First-principles data

formula & symmetry & functional & largest atomic moment [μB] & magnetisation [T] & lead of parallel spins over the best other order [meV per magnetic atom] \\
\hline
CuMgO₂ & Cmme & r²SCAN & 0.55 & 0.00 & -99 \\